- AcSc(BO3)2 in R-3, rhombohedral: HSE06 theoretical smallest valence-to-conduction band separation at the same k-point 6.82 eV, theoretical band gap with SOC 6.80 eV, theoretical minimum direct band gap with spin-orbit coupling 6.80 eV
- RhPd9Cu2 in P4/mmm: r²SCAN bulk modulus K 182 GPa